Computed values

formula, space group, functional, result
PbSnTe2, P-1, rev-vdW-DF2, cell volume 527.4 Å³; number of formula units Z 4
RuCuGa₂, I4/mmm, r²SCAN, cell volume (8 atoms) 106.8 Å³
IrInF₆, R3̄m, HSE, cell volume (hexagonal axes) 485.5 Å³; number of atoms in the cell 24; volume per atom 20.23 Å³
NiVO₄, Imma, r2SCAN+U, cell volume 237.1 Å³; number of atoms in the cell 24; volume per atom 9.880 Å³
cubic Laves phase ScCo₂, -, r2SCAN0, cell volume (24 atoms) 369.6 Å³
Ag₂PdO₂, Immm, HSE, cell volume (Z = 2) 139.7 Å³
2H-gold, -, MACE-MPA-0 (machine-learned potential), cell volume 36.18 Å³; number of atoms in the cell 2
ScSb₃STe₅, R3m, LDA, "cell volume (hexagonal axes, Z = 3) 873.0 Å³"
Cs₄Hg₂PAs, P6̄m2, GGA-PBEsol, cell volume 302.7 Å³; number of atoms in the cell 8
BaSn(BO3)2, R-3, GGA-PBE, "cell volume (hexagonal axes, 30 atoms) 399.3 Å³"
ZrCo₂Sb₂, P3̄m1, vdW-DF3-opt2, cell volume (Z = 1) 91.16 Å³
InGa₂BP₄, Amm2, HSE, cell volume 308.4 Å³; number of formula units Z 2
Ag₃CuS₂, I4₁/a, r²SCAN, cell volume 922.6 Å³; number of formula units Z 8
CdMg₅SSe₅, P3m1, PET-MAD-S 1.6 (machine-learned potential), cell volume (Z = 1) 314.0 Å³; volume per atom 26.17 Å³
Bi₄O₇, P1̄, r²SCAN, cell volume 343.9 Å³; number of atoms in the cell 22
Tl₄I₃Br, Im3̄m, r2SCAN+rVV10, cell volume 564.6 Å³; number of formula units Z 2